La3CrWO6S3 (P63/m, no. 176) by r2SCAN meta-GGA => m_e* 9.40 m0
Hf-Rh-Bi compound Hf6RhBi2 (P-62m, no. 189) by r2SCAN meta-GGA => D(E_F) 0.51 per eV per atom
Au2InGaTe4 (I-4) by r2SCAN+rVV10 => C11 69.3 GPa, C12 47.0 GPa, C13 47.2 GPa, C33 67.1 GPa, C44 24.1 GPa, C66 25.7 GPa
Ta2GaC (0001) (P63/mmc) on a V2B3 (010) (Cmcm) substrate by r2SCAN+rVV10 => work of separation 5.23 J m⁻², d_min (film–substrate) 2.55 angstrom, Φ(Ta2GaC) − Φ(V2B3) 1.05 eV
Fe2Rh5Cu (I4/mmm) by r2SCAN meta-GGA => magnetic moment 0.0 μB per atom
SbTe2 (P-3m1) by r2SCAN+rVV10 (remark: elastically unstable) => crystallographic density D_x 6.56 g cm⁻³
wurtzite CdSe (P63mc, no. 186), Cd vacancy by r2SCAN+rVV10 with HSE06 band edges (remark: further charges may be stable) => zero-phonon line (ZPL) for electron capture at q = -1 0.75 eV, relaxation energy for electron capture in charge state -1 0.40 eV, mean energy of the phonons coupled to electron capture by a center of charge -1 13 meV, lower bound on the Huang–Rhys factor S for electron capture in charge state -1 30.9, configuration-coordinate crossing-point barrier for electron capture by the -1 charge state 0.08 eV, emission peak energy for radiative electron capture in charge state -1 0.35 eV
BaSiAs2 (I-42d, no. 122) by r2SCAN+rVV10 => isochoric specific heat capacity (298 K) 0.292 J g⁻¹ K⁻¹
sodium iron oxide Na4FeO3 (Cc, no. 9) by r2SCAN+U => ratio of bulk to shear moduli (K/G) 2.21, longitudinal elastic wave velocity (v_l) 5.45 km/s, transverse sound velocity 2.90 km/s, average sound velocity 3.24 km/s, T_D 393 K, κ_min 1.0 W m⁻¹ K⁻¹
Nb6CP2 (C2/m, no. 12), substitutional Ti on the Nb site (14-fold site), 1 in every 18 substituted by DFT-LDA => electronic density of states near the Fermi level (within about 0.4 eV) 0.464 states/eV per atom
LiBi3O4Cl2 (Amm2, no. 38) by r2SCAN meta-GGA => avg. Bader vol. (Li) 3.7 Å3, avg. Bader vol. (Bi) 19.6 Å3, avg. Bader vol. (O) 14.2 Å3, avg. Bader vol. (Cl) 30.5 Å3
Th (100) (Fm-3m) on a Bi2Al4O9 (001) (Pbam) substrate by r2SCAN+rVV10 => d_min (film–substrate) 2.21 angstrom, interface dipole potential step ΔV 0.58 eV